formula  space group  case  experimental value  theory  remark  result
ordered W0.5Mo0.5Te2  No. 59  -  -  rev-vdW-DF2  doubtful  electron effective mass 0.47 electron masses
FeTa2  No. 140  -  -  r²SCAN  -  shear modulus 65.1 GPa; Young's modulus 177 GPa
Ta2ScTbO8  No. 3  -  -  r²SCAN  -  volume 12.2 Å³ per atom
BaSrCd2S4  Pmc21  -  -  r²SCAN  -  magnetic moment 0.00 μB per atom
Rb2(IO3)(NO3)  Pc  -  -  r²SCAN+rVV10  -  energy above competing phases 25 meV/atom
InCu  No. 198  -  -  r²SCAN  -  density 8.60 g/cm³; cohesive energy 3.04 eV/atom; states at Fermi level 0.158 per eV per atom
Ba4CdZnP4  P21  -  -  r²SCAN+rVV10  -  formation energy -1.08 eV per atom
MoNaKO4  No. 1  -  -  r²SCAN  -  density 3.24 g/cm³; cohesive energy 4.95 eV/atom
ordered Mg0.5Zn0.5Te  No. 122  -  -  r²SCAN+rVV10  -  volume 30.7 Å³ per atom
PtNa2O2  No. 71  -  -  r²SCAN  -  hole mass in the heaviest direction 10.51 mₑ; density-of-states mass of the holes 6.80 mₑ; holes' distance to the next band at their edge 1.82 eV; holes' least distance to the next band, among the states near their edge 1.03 eV
Mn2MgO4  No. 91  -  Mn2MgO4 (phase not stated): saturation moment per atom 0.029 μB (4.2 K, approximate)  r²SCAN  the magnetic order is undecided  magnetic moment 0.29 μB per atom
LuTi2Si  Cmcm  -  -  r²SCAN  -  formation energy -0.53 eV per atom
HfSeTe  No. 156  freestanding sheet, 1 monolayer  -  DFT-LDA  -  cleavage energy 0.25 J/m²
CaRbCs2F5  No. 25  -  -  r²SCAN  -  formation energy -3.33 eV per atom
Gd2CF2  P-3m1  -  -  r²SCAN+rVV10  -  density 7.93 g/cm³; energy above competing phases -74 meV/atom; cohesive energy 6.24 eV/atom
Pt2NiK2Te4  No. 69  -  -  r²SCAN+rVV10, averaged at 300 K  -  mean hole mass 0.63 mₑ